Computed values

We ran rev-vdW-DF2 on MnPSe4 (C2/m, monoclinic) and found that its total spin moment is 2.11 μB per formula unit.

We ran r2SCAN on BaCaSn (P4/nmm, tetragonal) and found that its total spin moment is 0.00 μB per formula unit.

We ran r2SCAN on SSc3Te (Pnma, orthorhombic) and found that its total spin moment is 0.00 μB per formula unit.

When U2SbN2 (I4/mmm) is calculated with r2SCAN, the total spin moment is 3.0 μB per formula unit.

We ran r2SCAN+rVV10 on NbSb2Ta (Imm2, orthorhombic) and found that its total spin moment is 0.00 μB per formula unit.

When MoCr7 (R-3m) is calculated with r2SCAN, the total spin moment is 0.00 μB per formula unit.

We ran PBEsol on Au8MnNiSc2 (I4/mmm, tetragonal) (remark: another spin order may be lower) and found that its total spin moment is 3.60 μB per formula unit.

We ran r2SCAN on Ba3O9Re2Sr (P6_3/m, hexagonal) and found that its total spin moment is 0.00 μB per formula unit.

When NiAs-type MnSb (P63/mmc) is calculated with PBEsol (remark: not the ground state), the total spin moment is 0.00 μB per formula unit.

When KMg5Pt2 (Immm, orthorhombic) is calculated with r2SCAN+rVV10, the total spin moment is 0.00 μB per formula unit.

When AgTaTe3 (Cmcm) is calculated with r2SCAN+rVV10, the total spin moment is 0.00 μB per formula unit.

We ran r2SCAN+rVV10 on Cd4MnTe5 (I-4m2, tetragonal) and found that its total spin moment is 0.00 μB per formula unit.

When Sr2OsO5 (Pnma) is calculated with r2SCAN, the total spin moment is 0.00 μB per formula unit.

We ran PBEsol on Cs2CuF6Rb (Fm-3m, cubic) (remark: other calculations of this phase find no net moment) and found that its total spin moment is 2.0 μB per formula unit.

When CoNbSc (C2/m, monoclinic) is calculated with r2SCAN, the total spin moment is 0.00 μB per formula unit.

We ran PBE on PrNiGe2 (Cmcm) (remark: 4f moments left out) and found that its total spin moment is 0.00 μB per formula unit.

When F6FeNi (R32, rhombohedral) is calculated with r2SCAN+U (remark: the magnetic order is undecided), the total spin moment is 1.00 μB per formula unit.

We ran r2SCAN on MoNi3Pt2 (C2/m, monoclinic) and found that its total spin moment is 1.15 μB per formula unit.

We ran r2SCAN+U on Fe2O10Sr7 (R-3m, rhombohedral) and found that its total spin moment is 0.00 μB per formula unit.

We ran r2SCAN on Al3B8Fe8Hg2 (Immm, orthorhombic) (remark: the magnetic order is undecided) and found that its total spin moment is 11.57 μB per formula unit.

When Cs2PdCl2F3 (I4/mmm) is calculated with r2SCAN, the total spin moment is 0.00 μB per formula unit.

We ran optB86b-vdW on ZrGeTe4 (Cmc21) and found that its total spin moment is 0.00 μB per formula unit.

We ran r2SCAN on CaVF5 (Immm) (remark: not the ground state) and found that its total spin moment is 0.00 μB per formula unit.

When BaCs4Sb2 (R3m, rhombohedral) is calculated with r2SCAN, the total spin moment is 0.00 μB per formula unit.